First-principles data

| crystal | space group | method | heat of formation [eV/atom] |
|---|---|---|---|
| cubic perovskite lead metagermanate | - | PBE | -1.3 |
| ZrSeCl2 | Pnma | r²SCAN | -1.9 |